Computed values

Formula & Space group & Theory & Result \\
\hline
tetragonal Ni2Mn3Sb2 & P-4m2, No. 115 & r²SCAN & density 7.84 g cm⁻³; ΔE vs. competing phases 94 meV/atom; cohesive energy 3.67 eV per atom; total DOS at the Fermi energy 0.36 per eV per atom \\
rhombohedral TcFe2CoO6 & R32, No. 155 & r2SCAN+U & density 5.81 g cm⁻³; ΔE vs. competing phases 32 meV/atom \\
orthorhombic PtCoO4 & Fdd2, No. 43 & r²SCAN & density 9.12 g cm⁻³; ΔE vs. competing phases 12 meV/atom; cohesive energy 4.48 eV per atom; total DOS at the Fermi energy 0.43 per eV per atom \\
tetragonal Au2Li & I4/mmm, No. 139 & r²SCAN & density 13.80 g cm⁻³; cohesive energy 3.17 eV per atom; total DOS at the Fermi energy 0.22 per eV per atom \\